DFT results

Task: estimate the PET-OMat-S (machine-learned potential) result for ordered Ge₀.₆₂₅Sn₀.₃₇₅ in P3m1, No. 156.
Answer: unit cell volume 228.3 Å³ and number of atoms in the cell 8

Q: What does r2SCAN give for RbNaGa2H4 in P21/m?
A: The unit cell volume is 301.1 Å³, the number of atoms in the cell is 16 and the volume per atom is 18.82 Å³.